Calculations on Ruddlesden-Popper Sr2CoO4 (double counting: following, bands: pbesol, kelvin: 600) with PBEsol+DMFT at 600 K, paramagnetic yield a DMFT gap in the paramagnetic phase of 0.0 eV, a largest long-time local moment (z component, paramagnetic DMFT) of 1.47 μB and a maximum root-mean-square z component of the instantaneous local moment in DMFT of 1.911 μB.

Calculations on Nb5Se8 in C2/m with PBEsol+DMFT at 600 K with a fixed double counting, paramagnetic yield a DMFT gap in the paramagnetic phase of 0.0 eV, a DMFT quasiparticle mass enhancement m*/m_b of 1.30, a DMFT electronic specific heat coefficient per formula unit of 11.6 mJ/(mol K²), an instantaneous local moment from dynamical mean-field theory of 1.832 μB and a long-time local moment from DMFT of 0.59 μB.

With r2SCAN+DMFT at 600 K with a fixed double counting, paramagnetic, we obtain for Fe11Co2Pt3 in Pm-3m (double counting: fixed, bands: r2scan, kelvin: 600) a DMFT gap in the paramagnetic phase of 0.0 eV, a largest long-time local moment (z component, paramagnetic DMFT) of 2.43 μB and a maximum root-mean-square z component of the instantaneous local moment in DMFT of 2.69 μB.

With PBEsol+DMFT at 600 K with a fixed double counting, paramagnetic, we obtain for NiGa2Nb8Te8 in I222 (double counting: fixed, bands: pbesol, kelvin: 600) a DMFT gap in the paramagnetic phase of 0.0 eV, a DMFT quasiparticle mass enhancement m*/m_b of 1.19, a DMFT electronic specific heat coefficient per formula unit of 32.1 mJ/(mol K²), a largest long-time local moment (z component, paramagnetic DMFT) of 0.17 μB and a maximum root-mean-square z component of the instantaneous local moment in DMFT of 1.74 μB.

Calculations on CsCl-type MnZn with r2SCAN+DMFT at 600 K with a fixed double counting, paramagnetic yield a DMFT gap in the paramagnetic phase of 0.0 eV, a maximum root-mean-square z component of the instantaneous local moment in DMFT of 3.27 μB and a largest long-time local moment (z component, paramagnetic DMFT) of 3.03 μB.

Calculations on MgNi2P in Pnma with PBEsol+DMFT at 600 K with a fixed double counting, paramagnetic yield a DMFT gap in the paramagnetic phase of 0.0 eV, a DMFT quasiparticle mass enhancement m*/m_b of 1.24, a DMFT electronic specific heat coefficient per formula unit of 4.4 mJ/(mol K²), a maximum root-mean-square z component of the instantaneous local moment in DMFT of 0.93 μB and a largest long-time local moment (z component, paramagnetic DMFT) of 0.00 μB.

Calculations on Ba2RuNbO6 in Pm-3m (double counting: fixed, bands: pbesol, kelvin: 600) with PBEsol+DMFT at 600 K with a fixed double counting, paramagnetic yield a DMFT gap in the paramagnetic phase of 0.0 eV, a DMFT quasiparticle mass enhancement m*/m_b of 2.01, a DMFT electronic specific heat coefficient per formula unit of 17.5 mJ/(mol K²), a largest long-time local moment (z component, paramagnetic DMFT) of 0.73 μB and a maximum root-mean-square z component of the instantaneous local moment in DMFT of 1.55 μB.

With r2SCAN+DMFT at 600 K with a fixed double counting, paramagnetic, we obtain for CoNi3Si2 in Pmn21 (double counting: fixed, bands: r2scan, kelvin: 600) a DMFT gap in the paramagnetic phase of 0.0 eV, a DMFT quasiparticle mass enhancement m*/m_b of 1.29, a DMFT electronic specific heat coefficient per formula unit of 6.3 mJ/(mol K²), a largest long-time local moment (z component, paramagnetic DMFT) of 0.11 μB and a maximum root-mean-square z component of the instantaneous local moment in DMFT of 1.32 μB.

Calculations on Cr4AlGeC2 in P-6m2 (double counting: fixed, bands: r2scan, kelvin: 600) with r2SCAN+DMFT at 600 K with a fixed double counting, paramagnetic yield a DMFT gap in the paramagnetic phase of 0.0 eV.

With PBEsol+DMFT at 600 K with a fixed double counting, paramagnetic, we obtain for FeCo in R-3m (double counting: fixed, bands: pbesol, kelvin: 600) a DMFT gap in the paramagnetic phase of 0.0 eV, a largest long-time local moment (z component, paramagnetic DMFT) of 1.95 μB and a maximum root-mean-square z component of the instantaneous local moment in DMFT of 2.46 μB. As measured, FeCo (phase not stated) has a band gap of 0 eV (metallic, no gap).

With r2SCAN+DMFT at 600 K with a fixed double counting, paramagnetic, we obtain for LiFeAs in P4/nmm (double counting: fixed, bands: r2scan, kelvin: 600) a DMFT gap in the paramagnetic phase of 0.0 eV, a largest long-time local moment (z component, paramagnetic DMFT) of 1.10 μB and a maximum root-mean-square z component of the instantaneous local moment in DMFT of 2.10 μB.

With PBEsol+DMFT at 600 K with a fixed double counting, paramagnetic, we obtain for V5Mn4C3 in I4/mmm (double counting: fixed, bands: pbesol, kelvin: 600) a DMFT gap in the paramagnetic phase of 0.0 eV, a DMFT quasiparticle mass enhancement m*/m_b of 1.80, a DMFT electronic specific heat coefficient per formula unit of 63.1 mJ/(mol K²), a largest long-time local moment (z component, paramagnetic DMFT) of 0.90 μB and a maximum root-mean-square z component of the instantaneous local moment in DMFT of 2.20 μB.

Calculations on Ti2Ni in I4/mmm with r2SCAN+DMFT at 600 K with a fixed double counting, paramagnetic yield a DMFT gap in the paramagnetic phase of 0.0 eV, a DMFT quasiparticle mass enhancement m*/m_b of 1.20, a DMFT electronic specific heat coefficient per formula unit of 5.6 mJ/(mol K²), a maximum root-mean-square z component of the instantaneous local moment in DMFT of 1.62 μB and a largest long-time local moment (z component, paramagnetic DMFT) of 0.10 μB.

With PBEsol+DMFT at 600 K, paramagnetic, we obtain for Ti3V2N5 in P6_3/mmc (double counting: following, bands: pbesol, kelvin: 600) a DMFT gap in the paramagnetic phase of 0.0 eV.

Calculations on NiPd3Cu2 in P4/mmm (double counting: fixed, bands: r2scan, kelvin: 600) with r2SCAN+DMFT at 600 K with a fixed double counting, paramagnetic yield a DMFT gap in the paramagnetic phase of 0.0 eV.

Calculations on Zr6MnRu3Al2O2 in R-3m (double counting: fixed, bands: r2scan, kelvin: 600) with r2SCAN+DMFT at 600 K with a fixed double counting, paramagnetic yield a DMFT gap in the paramagnetic phase of 0.0 eV, a long-time local moment from DMFT of 1.33 μB and an instantaneous local moment from dynamical mean-field theory of 2.45 μB.

With r2SCAN+DMFT at 600 K with a fixed double counting, paramagnetic, we obtain for ScCoNiSn in F-43m (double counting: fixed, bands: r2scan, kelvin: 600) a DMFT gap in the paramagnetic phase of 0.0 eV and a largest long-time local moment (z component, paramagnetic DMFT) of 0.50 μB.

With PBEsol+DMFT at 600 K, paramagnetic, we obtain for K5Sr3Nb4Mo4O24 in C2 (double counting: following, bands: pbesol, kelvin: 600) a DMFT gap in the paramagnetic phase of 0.0 eV, a DMFT quasiparticle mass enhancement m*/m_b of 1.50, a DMFT electronic specific heat coefficient per formula unit of 71.0 mJ/(mol K²), a largest long-time local moment (z component, paramagnetic DMFT) of 0.56 μB and a maximum root-mean-square z component of the instantaneous local moment in DMFT of 1.72 μB.

Calculations on Ni5Si in Cmmm with r2SCAN+DMFT at 600 K with a fixed double counting, paramagnetic yield a DMFT gap in the paramagnetic phase of 0.0 eV, a maximum root-mean-square z component of the instantaneous local moment in DMFT of 0.99 μB and a largest long-time local moment (z component, paramagnetic DMFT) of 0.13 μB.

Calculations on Zr3Fe3BeSi2 in P-62m (double counting: fixed, bands: pbesol, kelvin: 600) with PBEsol+DMFT at 600 K with a fixed double counting, paramagnetic yield a DMFT gap in the paramagnetic phase of 0.0 eV, a DMFT quasiparticle mass enhancement m*/m_b of 1.96, a DMFT electronic specific heat coefficient per formula unit of 40.1 mJ/(mol K²), a largest long-time local moment (z component, paramagnetic DMFT) of 0.82 μB and a maximum root-mean-square z component of the instantaneous local moment in DMFT of 1.98 μB.

With r2SCAN+DMFT at 600 K with a fixed double counting, paramagnetic, we obtain for Lu2FeCoC2 in P42/mcm (double counting: fixed, bands: r2scan, kelvin: 600) a DMFT gap in the paramagnetic phase of 0.0 eV, a largest long-time local moment (z component, paramagnetic DMFT) of 0.84 μB and a maximum root-mean-square z component of the instantaneous local moment in DMFT of 1.83 μB.

With r2SCAN+DMFT at 600 K with a fixed double counting, paramagnetic, we obtain for ZrMnB4 in Pbam (double counting: fixed, bands: r2scan, kelvin: 600) a DMFT gap in the paramagnetic phase of 0.0 eV, a DMFT quasiparticle mass enhancement m*/m_b of 1.28, a DMFT electronic specific heat coefficient per formula unit of 4.8 mJ/(mol K²), a long-time local moment from DMFT of 0.29 μB and a maximum root-mean-square z component of the instantaneous local moment in DMFT of 1.83 μB.

With PBEsol+DMFT at 600 K with a fixed double counting, paramagnetic, we obtain for Cu2NiAlSe4 in I-4 (double counting: fixed, bands: pbesol, kelvin: 600) a DMFT gap in the paramagnetic phase of 0.0 eV, a DMFT quasiparticle mass enhancement m*/m_b of 1.45, a DMFT electronic specific heat coefficient per formula unit of 19.7 mJ/(mol K²), a largest long-time local moment (z component, paramagnetic DMFT) of 0.47 μB and a maximum root-mean-square z component of the instantaneous local moment in DMFT of 1.12 μB.

Calculations on Mn3AlB in Pm-3m (double counting: fixed, bands: pbesol, kelvin: 600) with PBEsol+DMFT at 600 K with a fixed double counting, paramagnetic yield a DMFT gap in the paramagnetic phase of 0.0 eV, a largest long-time local moment (z component, paramagnetic DMFT) of 2.50 μB and a maximum root-mean-square z component of the instantaneous local moment in DMFT of 2.96 μB.